1. WPI [P6_3mc, #186]: r2SCAN+rVV10 unit cell volume 125.3 Å³, number of atoms in the cell 6
2. In4Ca3O9 [Cmm2, #35]: r²SCAN unit cell volume 1485 Å³, number of formula units Z 6, volume per atom 15.47 Å³
3. Cr2N [Pbcn]: r²SCAN unit-cell volume (12 atoms) 113.2 Å³, volume per atom 9.432 Å³
4. In3AlP2As2 [P3m1]: GGA-PBEsol volume of the unit cell 203.0 Å³, number of atoms in the cell 8, volume per atom 25.38 Å³
5. CuPtIr4 [Amm2, #38]: r²SCAN unit cell volume (12 atoms) 168.9 Å³
6. AlTaO4 [C2/m]: r²SCAN unit cell volume 282.0 Å³, number of formula units Z 4
7. Cu3Ni2Ca [P6/mmm, #191]: r²SCAN unit-cell volume 84.06 Å³, number of atoms in the cell 6
8. AgYGe [P-62m, #189]: PET-MAD-S 1.6 (machine-learned potential) conventional cell volume 185.9 Å³, number of formula units Z 3, volume per atom 20.66 Å³
9. Au4La [I4/mmm, #139]: r²SCAN cell volume (Z = 2) 217.4 Å³
10. InAg5 [R32, #155]: SevenNet-l3i5 (machine-learned potential) unit cell volume (hexagonal axes) 336.8 Å³, number of atoms in the cell 18
11. HfTiCu [I4mm]: mBEEF cell volume 99.28 Å³, number of formula units Z 2
12. PdMo6Te6 [C2]: r2SCAN+rVV10 unit cell volume (Z = 2) 641.2 Å³
13. Ni3Pd [Pmmn, #59]: MEAM (force field) volume of the unit cell (Z = 2) 96.62 Å³, volume per atom 12.08 Å³
14. AlB3N3P [Cm]: GFN1-xTB (tight binding) unit cell volume (16 atoms) 164.6 Å³
15. LaScIrO6 [P-31c]: r²SCAN volume of the unit cell (18 atoms) 250.4 Å³
16. MoTa2CN2 [Pm, #6]: r²SCAN unit-cell volume (Z = 1) 67.88 Å³, volume per atom 11.31 Å³